Computed values

When La2CdTe4 (lanthanum cadmium telluride) [Fd-3m] is calculated with r2SCAN+rVV10, the cell volume is 2181 Å³ and the number of atoms in the cell is 56. When Ni12ZnGe3 [P4/mmm] is calculated with r²SCAN, the conventional cell volume is 176.6 Å³ and the number of atoms in the cell is 16. We ran BLYP on Sm2Mn3Sb4S12 [C2/m] and found that its unit-cell volume (Z = 2) is 1125 Å³. When Cs3NdCr3O12 [C2/c] is calculated with r²SCAN, the cell volume V (152 atoms) is 2909 Å³. When SbInO3 [R3c] is calculated with BEEF-vdW, the unit cell volume (hexagonal axes, Z = 6) is 489.4 Å³. We ran PBE+U on Cr6MoO12 (chromium molybdenum oxide) [R-3] and found that its unit cell volume (hexagonal axes, 57 atoms) is 599.6 Å³. When K2S [Fm-3m] is calculated with r2SCAN+rVV10, the unit cell volume is 398.4 Å³, the number of formula units Z is 4 and the volume per atom is 33.20 Å³. When CaZn2Si [R-3m] is calculated with optB88-vdW, the unit-cell volume (hexagonal axes) is 242.2 Å³ and the number of atoms in the cell is 12.